DFT results

At the r²SCAN shifted to the HSE06 gap level, BaSnF6 (Fm-3m) shows a direct-transition absorption onset at α = 10 × 10⁴ cm⁻¹ of 8.95 eV, a linear absorption coefficient (direct transitions, 589 nm) of 0.00 per μm and a theoretical maximum power conversion efficiency of a 0.5 μm thick solar cell from direct absorption of 0.0 %. At the r2SCAN level, Lu2NS (P63/mmc) shows a free-carrier plasma frequency of 4.19 eV, an rms electron group velocity at EF of 5.64 ×10⁵ m/s, a figure of merit ρ0λ of 16.5 ×10⁻¹⁶ Ω m², a min. plasma freq. of 2.13 eV, a maximum plasma frequency of 4.91 eV and a resistivity–mean free path product along the best axis of 12.1 ×10⁻¹⁶ Ω m². At the HSE06 level, a neutral Pd-on-Pt antisite (4-fold site) in Ca2Pt3PdGe4 (P-4m2) (30-atom cell, from the pure elements) (remark: doubtful: it includes the strain energy of another functional's geometry) shows a formation energy of 0.20 eV. At the r2SCAN level, Y3CoAl3Sn2 (P-62m) shows a cell volume per atom of 21.4 Å3/atom.